Simulation summary

Within Boltzmann equation in r2SCAN+U, Sr3Cr2Si3O12 (No. 230) (temperature: 600) is found to have a mean width of the phonons, as a share of their frequency, at 600 K by the Boltzmann equation in r2SCAN+U of 2.02 %.